Compound & Space group & Functional & Volume of the unit cell (hexagonal axes) [Å³] & Number of atoms in the cell \\
\hline
rhombohedral SrInAlO$_{4}$ & R3m, rhombohedral & MACE-MPA-0 (machine-learned potential) & 291.0 & 21 \\